r2SCAN run on NbBeB (niobium beryllium boride) in I41md finished: total spin moment = 0.00 μB per formula unit
r2SCAN run on RbKI2 (rubidium potassium iodide) in Fm-3m finished: net magnetic moment = 0.00 μB per formula unit
PBEsol run on NbTiO4 (niobium titanium oxide) in I-4m2 finished: net moment = 0.54 μB/formula unit
r2SCAN run on AlNbWO7 (aluminum niobium tungsten oxide) in R3 finished: magnetic moment per formula unit = 0.00 μB
SCAN run on Cs3OsO4 in I4/mmm (remark: other calculations of this phase find no net moment) finished: net magnetic moment = 1.00 μB/formula unit
r2SCAN+U run on AgMo2O15P3RhTl in P21/m finished: net magnetic moment = 0.00 μB per formula unit
r2SCAN+rVV10 run on BaF6GeZn in P21/m finished: net magnetic moment per formula unit = 0.00 μB
r2SCAN+U run on Fe2Cr3O12 (iron chromium oxide) in Pbcn finished: magnetic moment = 0.00 μB/formula unit
r2SCAN run on Ta6C5 (tantalum carbide) in C2/m finished: net magnetic moment = 0.00 μB per formula unit
r2SCAN+rVV10 run on Mn2Sc2Se5 (manganese scandium selenide) in C2/m finished: total magnetic moment = 0.00 μB/formula unit
PBEsol run on intermetallic Sc17Zr18Re in P312 finished: magnetic moment per formula unit = 0.00 μB
LDA run on intermetallic Mn2NiAg in P4/mmm (remark: another spin order may be lower) finished: net moment per formula unit = 7.78 μB
LDA run on CsNaMoCl6 in P312 (remark: another spin order may be lower) finished: total spin moment per formula unit = 2.00 μB
r2SCAN run on SnO (tin oxide) in P213 finished: total magnetic moment = 0.00 μB/formula unit
PBEsol run on intermetallic Mg2Co in P6222 (remark: another spin order may be lower) finished: total magnetic moment = 0.95 μB/formula unit
r2SCAN+U+rVV10 run on CsNa2TiBr6 (cesium sodium titanium bromide) in P1 finished: magnetic moment = 1.0 μB/formula unit
r2SCAN run on LiBaPuS3 (lithium barium plutonium sulfide) in Cmcm finished: total magnetic moment = 0.00 μB per formula unit
r2SCAN run on intermetallic Zr2Co2In in P4/mbm finished: total spin moment per formula unit = 0.00 μB
r2SCAN+rVV10 run on CaO (calcium oxide) finished: net moment = 0.00 μB per formula unit
r2SCAN run on O21P6SiTh2 in P-1 finished: net moment = 0.00 μB per formula unit
r2SCAN run on LaTcSi (lanthanum technetium silicide) in P4/nmm finished: net moment per formula unit = 0.00 μB
optPBE-vdW run on intermetallic MnPd7 in Cmmm finished: magnetic moment = 4.84 μB/formula unit
PBE run on intermetallic Fe3Co2Pt in Cmmm (remark: another spin order may be lower) finished: net magnetic moment = 12.40 μB/formula unit
r2SCAN+rVV10 run on Ti2Rh in I4/mmm finished: total magnetic moment = 0.00 μB per formula unit
HSE06 run on CoFeMn3NiPd2 in C2/m (remark: another spin order may be lower) finished: magnetic moment per formula unit = 19.27 μB
WC run on intermetallic Fe2PtPdNi2 in P4/mmm (remark: another spin order may be lower) finished: net moment = 7.63 μB per formula unit
HSE06 run on CeHf7O16 (cerium hafnium oxide) in P-1 finished: total magnetic moment per formula unit = 0.00 μB
r2SCAN run on Ba2MnGe2O7 in P-421m finished: magnetic moment per formula unit = 0.00 μB
r2SCAN run on As8Ga9N in P1 finished: total spin moment = 0.00 μB/formula unit
MVS run on CrSi2 (chromium silicide) in P4/mmm (remark: not the ground state) finished: total magnetic moment per formula unit = 1.82 μB
r2SCAN run on intermetallic ThRuSn in P4/nmm finished: total spin moment = 0.00 μB per formula unit
r2SCAN+U run on AgCo2F6 (silver cobalt fluoride) in P-1 finished: magnetic moment = 0.00 μB per formula unit